DFT results

Within r2SCAN+rVV10 shifted to the HSE06 gap, KYGe2Br8 in P-1, no. 2 is found to have a refractive index n at 41° from [100] (λ = 589 nm) of 2.01, a refractive index n for 589 nm light polarised at 25° to the c axis of 2.11 and a 589 nm refractive index along an indicatrix axis inclined at 44° to b of 2.17.
Within r²SCAN, Y2Al3 in Cmce, no. 64 is found to have an imaginary part of the interband dielectric function at 0.5 eV of 59, an imaginary part of the interband dielectric function at 0.75 eV of 37, an imaginary part of the interband dielectric function at 1 eV of 27, an imaginary part of the interband dielectric function at 1.25 eV of 22, an imaginary part of the interband dielectric function at 1.5 eV of 21 and an imaginary part of the interband dielectric function at 2 eV of 17.
Fr2KInCl6 in Fm-3m, no. 225 was studied in r2SCAN+rVV10, where its E_form equals -2.0 eV per atom.
Within r2SCAN+rVV10, the (101) surface of Ag2InGaSe4 in I-4, no. 82 (terminated by Ag over Se and Ag, from the bulk band edges) is found to have an E_vac − E_VBM of 5.5 eV.
Silicon replacing aluminum (site 2 of 3) in In2Ga2Al3N7 in R3m, no. 160 (16.7% Si) was studied in LDA (remark: doubtful), where its net spin magnetization integrated over the cell equals 0.000 μB and its largest local spin magnetic moment μ_spin equals 0.000 μB.
Zn4Pb2Se4TeS in Cm, no. 8 was studied in HSE, where its calculated direct band gap equals 2.200 eV.
The neutral fluorine interstitial in SnGe2 in Pmm2, no. 25 (24-atom cell, Sn-rich) was studied in HSE (remark: doubtful: it includes the strain energy of another functional's geometry), where its defect formation energy equals -1.9 eV.
Within r2SCAN with spin–orbit coupling, Na2AgBr3 in Immm, no. 71 is found to have a bandgap (r2SCAN, SOC included) of 2.79 eV.